First-principles data

Bi2Sr2O2S3 [C2/m], S-on-O antisite (S_O), in the growth that favours it most by r²SCAN with HSE06 band edges (remark: further charges may be stable) => formation energy with Fermi level at valence band top (charge -2) 5.11 eV
ZnAgPS4 [Pna2_1], Ag-on-Zn antisite (Ag_Zn), in the growth that favours it most by r²SCAN with HSE06 band edges (remark: further charges may be stable) => formation energy with Fermi level at valence band top (charge +1) 1.01 eV, formation energy with Fermi level at valence band top (charge -1) 1.38 eV, formation energy with Fermi level at valence band top (charge -2) 4.64 eV